Calculated properties

formula, symmetry, case, theory, result
BaSr3Bi2O, I4mm, "(110) surface, ending in half a plane of Sr over BaSrBi2O", r2SCAN+rVV10, surface energy σ 0.72 J/m²
monoclinic BaAlB4O8(OH)·H2O, C2/c, -, r2SCAN + SOC, spin splitting ΔEVB 0.00 meV; spin-splitting coefficient αVB 0.00 eV Å; energy separation of the spin-split conduction bands 0.00 meV; CB spin-splitting coefficient α 0.00 eV Å